Simulation summary

PBEsol run on LaPtSi2 (R-3m) finished: Debye temperature ΘD from the average sound velocity = 330.0 K
r2SCAN run on LaRuSi3 (Cmmm) finished: modulus of rigidity = 50 GPa, elastic modulus = 131 GPa